DFT results

With DFT-r2SCAN, we obtain for EuUS2 [R-3m] a cell volume per atom of 23.4 A^3/atom. With DFT-r2SCAN, we obtain for Fe2Pa2Ge2C [No. 12] a DOS at E_F with SOC of 0.44 per eV per atom.